Simulation summary

## CeCu2Cl6 (R3)
r²SCAN+rVV10 results
E_hull: 84 meV per atom
atomization energy per atom: 3.83 eV per atom
calculated density: 3.61 g/cm³

## LaO2PuTe (I4mm)
r²SCAN results
E_hull: 3 meV per atom
atomization energy per atom: 6.13 eV per atom
calculated density: 8.38 g/cm³
heat of formation with spin-orbit effects included: -3.094 eV per atom

## MnO14P4V (P1)
r²SCAN+U results
E_hull: 28 meV per atom
calculated density: 2.97 g/cm³

## Ag3S8TeY3 (R-3m)
r²SCAN results
E_hull: 51 meV per atom
atomization energy per atom: 4.33 eV per atom
calculated density: 4.73 g/cm³
heat of formation with spin-orbit effects included: -1.201 eV per atom

## C12H14BiBr5N2 (P2_1)
r²SCAN+rVV10 results
E_hull: 163 meV per atom
atomization energy per atom: 4.46 eV per atom
calculated density: 2.80 g/cm³
heat of formation with spin-orbit effects included: -0.190 eV per atom

## Ce3Na4S8Y (R-3m)
r²SCAN results
E_hull: 5 meV per atom
atomization energy per atom: 4.85 eV per atom
calculated density: 3.66 g/cm³

## Tl2SnCl5F (I4mm)
r²SCAN+rVV10 results
E_hull: 20 meV per atom
atomization energy per atom: 3.22 eV per atom
calculated density: 5.19 g/cm³
heat of formation with spin-orbit effects included: -1.441 eV per atom

## Sr2TmSbO6 (P21/c)
r²SCAN results
remark: 4f levels left out
E_hull: 0.0 meV per atom
calculated density: 6.78 g/cm³
heat of formation with spin-orbit effects included: -2.983 eV per atom
experimental value: Sr2TmSbO6 (tetragonal): density = 6.86 g/cm³

## F6NaTlZn (P-31c)
r²SCAN results
E_hull: 34 meV per atom
atomization energy per atom: 3.51 eV per atom
calculated density: 5.39 g/cm³
heat of formation with spin-orbit effects included: -2.399 eV per atom

## C12H12CoN4O4 (C2/c)
r²SCAN+rVV10 results
E_hull: 161 meV per atom
atomization energy per atom: 5.06 eV per atom
calculated density: 1.76 g/cm³

## AcBa2O6Sb (C2/m)
r²SCAN results
E_hull: 0.0 meV per atom
atomization energy per atom: 5.53 eV per atom
calculated density: 7.12 g/cm³
heat of formation with spin-orbit effects included: -2.808 eV per atom

## Br6InNiRb (P312)
r²SCAN+U+rVV10 results
E_hull: 39 meV per atom
calculated density: 4.09 g/cm³

## BrCs4O12 (Im-3)
r²SCAN results
E_hull: 45 meV per atom
atomization energy per atom: 2.96 eV per atom
calculated density: 3.44 g/cm³

## Co3Cu3O12Te2 (I2_13)
r²SCAN+U results
E_hull: 18 meV per atom
calculated density: 6.13 g/cm³
heat of formation with spin-orbit effects included: -1.119 eV per atom

## MoO4Sr (Cmcm)
r²SCAN results
E_hull: 64 meV per atom
atomization energy per atom: 5.84 eV per atom
calculated density: 4.14 g/cm³
experimental value: MoO4Sr (scheelite, I41/a): density = 4.662 g/cm³

## C18H12BrNO3 (P1)
r²SCAN+rVV10 results
E_hull: 352 meV per atom
atomization energy per atom: 5.23 eV per atom
calculated density: 1.62 g/cm³